Simulation summary

dielectric-dependent PBE0 gives amorphous SrO on GaN (remark: a learned potential made the glass) a theoretical band gap of the dielectric of 4.125 eV. MS2 predicts that NaAgTe in F4̄3m has a theoretical Eg^dir of 0.720 eV. r2SCAN+SOC predicts that Ba₂ZnAs₂ in Ibam (remark: The undoped crystal's own electrons and holes change the coefficient by 10 μV/K or more up to 10¹⁹ per cm³ at 900 K, and the second set's often at heavier doping and lower temperature too. Those values hang on the gap, and on giving electrons and holes the same relaxation time. r2SCAN usually makes a gap too narrow. HSE06 gives these bands a gap of 1.11 eV) has an a-axis electrical conductivity per relaxation time σ/τ of the undoped material at 600 K of 0.0011 ×10¹⁸ per Ω m s, an a-axis electrical conductivity per relaxation time σ/τ of the undoped material at 900 K of 0.039 ×10¹⁸ per Ω m s, an undoped electrical conductivity over relaxation time along the b axis at 600 K of 0.0015 ×10¹⁸ per Ω m s, an undoped electrical conductivity over relaxation time along the b axis at 900 K of 0.050 ×10¹⁸ per Ω m s, an intrinsic σ/τ along c at 600 K of 0.0035 ×10¹⁸ per Ω m s and an intrinsic σ/τ along c at 900 K of 0.10 ×10¹⁸ per Ω m s. r2SCAN+U predicts that NiAs₂O₄ in P4₂/mbc has a splitting between the top valence band and the next same-spin band of 0.03 eV. r2SCAN+U+rVV10 shifted to the HSE06 gap gives CoMoSeO₆ in P2₁2₁2 a refractive index n (λ → ∞) of 2.21, an ε_inf of 4.87, a refractive index at 589 nm of 2.28, a zero-frequency electronic birefringence Δn(0) of 0.221, a birefringence value (Δn) at λ = 589 nm of 0.253 and an Abbe coefficient of 21. r2SCAN with HSE06 band edges predicts that interstitial Mg in MgZnS2 in Pmc21 (in the growth that favours it most) has a formation energy in the +2 charge state with the Fermi level at the valence band maximum of -2.41 eV. r2SCAN shifted to the HSE06 gap gives Li₄ThSe₄ in C2/m a refractive index n (λ → ∞) of 2.23, an ε_inf of 4.98, a refractive index at 589 nm of 2.37, a zero-frequency electronic birefringence Δn(0) of 0.060, a birefringence value (Δn) at λ = 589 nm of 0.070 and an Abbe coefficient of 11. r²SCAN gives Mg3Al2Si3O12 in Ia-3d (at 600 K) a frequency at 50% cumulative lattice thermal conductivity of 144 1/cm and a frequency at 90% cumulative lattice thermal conductivity of 570 1/cm.